Sr2Pt4AgSi3 (space group P-4m2) was studied in r2SCAN, where its unscreened Drude plasma energy equals 4.47 eV, its unscreened plasma energy (minimum over polarisation directions) equals 3.28 eV, its energy of the lowest plasmon mode equals 14.20 eV, its quasi-static Q_LSPR (−ε_1/ε_2) at 633 nm equals 0.62, its total solar absorptance of an opaque surface equals 38 % and its visible light transmittance of a 10 nm film equals 38 %.
Within r2SCAN, La2Ge5 (space group Cmmm) is found to have an unscreened Drude plasma energy of 3.48 eV, an unscreened plasma energy (minimum over polarisation directions) of 1.03 eV, an energy of the lowest plasmon mode of 14.12 eV, a total solar absorptance of an opaque surface of 42 %, a visible light transmittance of a 10 nm film of 24 % and a spectral width of the hyperbolic regime of 0.00 eV.
Within r2SCAN, KCu4Sb2 (space group R-3m) is found to have an unscreened Drude plasma energy of 4.24 eV, an unscreened plasma energy (minimum over polarisation directions) of 0.31 eV, an energy of the lowest plasmon mode of 1.42 eV, a spectral width of the transmission window above the plasmon of 0.00 eV, a total solar absorptance of an opaque surface of 54 % and a visible light transmittance of a 10 nm film of 35 %.
Sn4As3Se (space group Cmmm) was studied in r²SCAN+rVV10, where its unscreened Drude plasma energy equals 6.72 eV, its unscreened plasma energy (minimum over polarisation directions) equals 6.62 eV, its energy of the lowest plasmon mode equals 15.99 eV, its total solar absorptance of an opaque surface equals 29 %, its visible light transmittance of a 10 nm film equals 10 % and its spectral width of the hyperbolic regime equals 0.00 eV.
Within r2SCAN, Ni9AlGe2 (space group P4/mmm) is found to have an unscreened Drude plasma energy of 2.10 eV, an unscreened plasma energy (minimum over polarisation directions) of 1.79 eV, an energy of the lowest plasmon mode of 18.93 eV, a quasi-static Q_LSPR (−ε_1/ε_2) at 633 nm of 0.49, a total solar absorptance of an opaque surface of 33 % and a visible light transmittance of a 10 nm film of 18 %.
Within r2SCAN, CaCoZn2Ga (space group P4/mmm) is found to have an unscreened Drude plasma energy of 2.88 eV, an unscreened plasma energy (minimum over polarisation directions) of 2.76 eV, an energy of the lowest plasmon mode of 12.79 eV, a total solar absorptance of an opaque surface of 53 %, a visible light transmittance of a 10 nm film of 22 % and a spectral width of the hyperbolic regime of 0.00 eV.
Within r2SCAN, Pd8Ge2Si (space group C2/m) is found to have an unscreened Drude plasma energy of 4.76 eV, an unscreened plasma energy (minimum over polarisation directions) of 3.75 eV, an energy of the lowest plasmon mode of 15.48 eV, a quasi-static Q_LSPR (−ε_1/ε_2) at 633 nm of 0.15, a total solar absorptance of an opaque surface of 41 % and a visible light transmittance of a 10 nm film of 26 %.
Within r2SCAN, Mg4PdAu5 (space group C2/m) is found to have an unscreened Drude plasma energy of 6.69 eV, an unscreened plasma energy (minimum over polarisation directions) of 5.93 eV, a quasi-static Q_LSPR (−ε_1/ε_2) at 633 nm of 1.5, a total solar absorptance of an opaque surface of 20 %, a visible light transmittance of a 10 nm film of 31 % and a spectral width of the hyperbolic regime of 0.00 eV.
SrCuAgSi2 (space group I-4m2) was studied in r2SCAN, where its unscreened Drude plasma energy equals 5.52 eV, its unscreened plasma energy (minimum over polarisation directions) equals 5.18 eV, its energy of the lowest plasmon mode equals 14.15 eV, its total solar absorptance of an opaque surface equals 46 %, its visible light transmittance of a 10 nm film equals 43 % and its spectral width of the hyperbolic regime equals 0.00 eV.
CaPd4ZnSb2 (space group R-3m) was studied in r2SCAN, where its unscreened Drude plasma energy equals 4.53 eV, its unscreened plasma energy (minimum over polarisation directions) equals 1.99 eV, its energy of the lowest plasmon mode equals 12.34 eV, its quasi-static Q_LSPR (−ε_1/ε_2) at 633 nm equals 0.01, its total solar absorptance of an opaque surface equals 43 % and its visible light transmittance of a 10 nm film equals 31 %.
Within r²SCAN+rVV10, BaZnAs2 (space group I4/mmm) is found to have an unscreened Drude plasma energy of 3.79 eV, an unscreened plasma energy (minimum over polarisation directions) of 0.23 eV, an energy of the lowest plasmon mode of 1.86 eV, a spectral width of the transmission window above the plasmon of 0.00 eV, a total solar absorptance of an opaque surface of 54 % and a visible light transmittance of a 10 nm film of 66 %.
Y2CuP (space group Amm2) was studied in r2SCAN, where its unscreened Drude plasma energy equals 2.98 eV, its unscreened plasma energy (minimum over polarisation directions) equals 2.00 eV, its energy of the lowest plasmon mode equals 15.33 eV, its total solar absorptance of an opaque surface equals 57 %, its visible light transmittance of a 10 nm film equals 42 % and its spectral width of the hyperbolic regime equals 0.00 eV.
Within r2SCAN, Mg3Ga2 (space group P4/mbm) is found to have an unscreened Drude plasma energy of 6.98 eV, an unscreened plasma energy (minimum over polarisation directions) of 5.51 eV, an energy of the lowest plasmon mode of 12.80 eV, a quasi-static Q_LSPR (−ε_1/ε_2) at 633 nm of 0.99, a total solar absorptance of an opaque surface of 21 % and a visible light transmittance of a 10 nm film of 16 %.
Within r2SCAN, Sr2RhPd3Sn4 (space group P-4m2) is found to have an unscreened Drude plasma energy of 4.66 eV, an unscreened plasma energy (minimum over polarisation directions) of 3.16 eV, an energy of the lowest plasmon mode of 12.06 eV, a quasi-static Q_LSPR (−ε_1/ε_2) at 633 nm of 0.92, a total solar absorptance of an opaque surface of 35 % and a visible light transmittance of a 10 nm film of 42 %.
SrMg2Sn (space group P4/nmm) was studied in r2SCAN, where its unscreened Drude plasma energy equals 3.16 eV, its unscreened plasma energy (minimum over polarisation directions) equals 0.82 eV, its energy of the lowest plasmon mode equals 11.19 eV, its total solar absorptance of an opaque surface equals 48 %, its visible light transmittance of a 10 nm film equals 17 % and its spectral width of the hyperbolic regime equals 0.29 eV.
Sc2RhCuGa4 (space group Amm2) was studied in r2SCAN, where its unscreened Drude plasma energy equals 3.88 eV, its unscreened plasma energy (minimum over polarisation directions) equals 3.13 eV, its energy of the lowest plasmon mode equals 14.72 eV, its quasi-static Q_LSPR (−ε_1/ε_2) at 633 nm equals 0.05, its total solar absorptance of an opaque surface equals 44 % and its visible light transmittance of a 10 nm film equals 26 %.
Within r2SCAN, In5Sb (space group P-62m) is found to have an unscreened Drude plasma energy of 8.14 eV, an energy of the lowest plasmon mode of 11.62 eV, a quasi-static Q_LSPR (−ε_1/ε_2) at 633 nm of 2.0, a total solar absorptance of an opaque surface of 12 %, a visible light transmittance of a 10 nm film of 13 % and a spectral width of the hyperbolic regime of 0.00 eV.
YRhZn3 (space group P2_1/m) was studied in r2SCAN, where its unscreened Drude plasma energy equals 3.57 eV, its unscreened plasma energy (minimum over polarisation directions) equals 3.20 eV, its energy of the lowest plasmon mode equals 13.76 eV, its quasi-static Q_LSPR (−ε_1/ε_2) at 633 nm equals 0.21, its total solar absorptance of an opaque surface equals 40 % and its visible light transmittance of a 10 nm film equals 24 %.
Within r2SCAN, YbGa4Ge2 (space group I4cm) is found to have an unscreened Drude plasma energy of 4.15 eV, an unscreened plasma energy (minimum over polarisation directions) of 2.41 eV, an energy of the lowest plasmon mode of 14.38 eV, a quasi-static Q_LSPR (−ε_1/ε_2) at 633 nm of 0.06, a total solar absorptance of an opaque surface of 35 % and a visible light transmittance of a 10 nm film of 15 %.
MnRhIrAl (space group F-43m) was studied in r2SCAN, where its unscreened Drude plasma energy equals 4.36 eV, its energy of the lowest plasmon mode equals 19.81 eV, its total solar absorptance of an opaque surface equals 46 %, its visible light transmittance of a 10 nm film equals 22 % and its mean ε2 over 800–2500 nm (interband only, no Drude term) equals 25.
Within r2SCAN, Zr3Pt2CuAl3 (space group P-62m) is found to have an unscreened Drude plasma energy of 2.45 eV, an unscreened plasma energy (minimum over polarisation directions) of 1.43 eV, an energy of the lowest plasmon mode of 16.43 eV, a quasi-static Q_LSPR (−ε_1/ε_2) at 633 nm of 0.07, a total solar absorptance of an opaque surface of 41 % and a visible light transmittance of a 10 nm film of 19 %.
Mg4ZrAg (space group P4/mmm) was studied in r2SCAN, where its unscreened Drude plasma energy equals 4.60 eV, its unscreened plasma energy (minimum over polarisation directions) equals 2.87 eV, its energy of the lowest plasmon mode equals 12.20 eV, its quasi-static Q_LSPR (−ε_1/ε_2) at 633 nm equals 0.17, its total solar absorptance of an opaque surface equals 34 % and its visible light transmittance of a 10 nm film equals 18 %.
Within r2SCAN, Mg2Ni2Ga (space group C2/c) is found to have an unscreened Drude plasma energy of 3.95 eV, an unscreened plasma energy (minimum over polarisation directions) of 3.08 eV, an energy of the lowest plasmon mode of 14.02 eV, a quasi-static Q_LSPR (−ε_1/ε_2) at 633 nm of 0.37, a total solar absorptance of an opaque surface of 37 % and a visible light transmittance of a 10 nm film of 27 %.
Pd6GeAs2 (space group P-62m) was studied in r2SCAN, where its unscreened Drude plasma energy equals 4.10 eV, its unscreened plasma energy (minimum over polarisation directions) equals 3.91 eV, its energy of the lowest plasmon mode equals 16.34 eV, its quasi-static Q_LSPR (−ε_1/ε_2) at 633 nm equals 0.02, its total solar absorptance of an opaque surface equals 42 % and its visible light transmittance of a 10 nm film equals 21 %.